First-principles data

crystal & symmetry & theory & result \\
\hline
tetragonal RuIr3 & I4/mmm & r²SCAN & resistivity–mean free path product in the basal plane 3.909 10⁻¹⁶ Ω m²; ρλ product along [001] 4.197 10⁻¹⁶ Ω m² \\
rhombohedral Mo2AuC & R-3m & r²SCAN & resistivity–mean free path product in the basal plane 10.84 10⁻¹⁶ Ω m²; ρλ product along [001] 8.545 10⁻¹⁶ Ω m² \\
tetragonal Mg3Y2Zr & P4/mmm & PBEsol & resistivity–mean free path product in the basal plane 22.21 10⁻¹⁶ Ω m²; ρλ product along [001] 17.29 10⁻¹⁶ Ω m²; ν (Hill average) 0.302 \\
tetragonal TaAu2Cu & P4mm & PBEsol & resistivity–mean free path product in the basal plane 7.180 10⁻¹⁶ Ω m²; ρλ product along [001] 15.32 10⁻¹⁶ Ω m²; ν (Hill average) 0.383; polycrystalline longitudinal sound velocity 3.850 km s⁻¹; polycrystalline shear wave velocity 1.679 km s⁻¹; Debye temperature derived from elastic moduli 225.5 K \\